Calculated properties

Within r²SCAN, BaCaLaSbO₆ (P1̄) is found to have a computed band gap of 4.39 eV.
Within HLE17, the GaAl₂As₃ (110) surface (Cmc2₁) (12.0 Å film) is found to have a surface electron affinity of 4.41 eV.
Within HSE06, the SnSb₂Te₄ (101̄4) surface (R3̄m) (Te-terminated, with Sb beneath, from the bulk band edges) is found to have a surface ionization energy of 4.63 eV.
Within PET-OMAD-S (machine-learned potential), HgMg₃S₃Se (R3m) is found to have a lowest optical phonon at the zone centre (negative if imaginary) of 26.19 cm⁻¹.
MgCrP₂O₇ (C2) was studied in HSE06, where its computed widest gap near the Fermi level equals 4.143 eV, its computed gap between filled and empty levels equals 4.143 eV and its largest spin moment on one atom equals 3.405 μB.
F-43m AlAs(110) on Pnma La2TiO5(001) was studied in r2SCAN+rVV10 with HSE06 band edges, where its valence offset (film less substrate) equals 2.96 eV and its conduction offset (film less substrate) equals -0.16 eV.
Within r2SCAN+rVV10, KLiThBr₆ (P3̄1c) is found to have a mean Bader charge (K) of 0.86 e, a mean Bader charge (Li) of 0.91 e, a mean Bader charge (Th) of 2.47 e and a mean Bader charge (Br) of -0.71 e.
Within r²SCAN, TmPaN₂Se (I4mm) (remark: 4f levels left out) is found to have an energy above hull of 1 meV/atom and a density of 9.36 g/cm³.
W₂C (Pbcn) was studied in PBEsol with spin–orbit coupling, where its phonon-limited resistivity at 300 K equals 40.0 μΩ cm. Measurements on W2C (Pbcn) find a resistivity of 76 μΩ cm (orthorhombic).
Within r²SCAN, CdInPS (R3m) is found to have a lattice thermal conductivity along a at 300 K by the Boltzmann equation in r2SCAN of 18.90 W/(m K), a lattice thermal conductivity along b at 300 K by the Boltzmann equation in r2SCAN of 18.90 W/(m K), a lattice thermal conductivity along c at 300 K by the Boltzmann equation in r2SCAN of 17.74 W/(m K), a free path beyond which half of the heat is carried at 300 K by the Boltzmann equation in r2SCAN of 222.1 nm, a mean lattice thermal conductivity with one isotope of each element at 300 K by the Boltzmann equation in r2SCAN of 19.13 W/(m K) and a share of the heat-carrying phonons' scattering that is by four-phonon collisions at 300 K by the Boltzmann equation in r2SCAN of 23.5 %.
KIBr2 (R-3m) was studied in r²SCAN, where its lattice constant a equals 5.231 Å and its lattice constant c equals 24.65 Å.
Within r²SCAN, PdGa on O-terminated diamond(111) is found to have an interface energy of -2.84 J/m².
Within r2SCAN+rVV10, Rb₂UPu₂Se₆ (C2/m) is found to have a net moment of 1.09 μB/atom.
Ag₂ZnSiTe₄ (I4̄) was studied in r2SCAN+rVV10, where its highest mode slope equals 6.9 cm-1/GPa, its highest mode Gruneisen parameter equals 1.03, its least Gruneisen parameter of modes from 50 cm-1 equals -0.2 and its bulk modulus equals 50 GPa.
Pd₉AuZn₂ (P4/mmm) was studied in r²SCAN, where its states at Fermi level with spin-orbit coupling equals 0.94 per eV per atom.
NbPd₂Al (P4/mmm) (at 8 GPa) was studied in LDA (remark: without LO-TO splitting), where its top optical phonon equals 348 cm-1.